According to PBEsol, monoclinic MgAgInAl (Cm) (constrained to the MgAgInGa lattice) has a N(E) within ~0.2 eV of EF of 0.270 states/eV per atom, a Fermi velocity averaged over the Fermi surface of 10.07 10⁵ m/s, a Drude ħω_p (rms average over x, y and z) of 6.335 eV and an orientationally averaged ρλ figure of merit of 13.67 10⁻¹⁶ Ω m².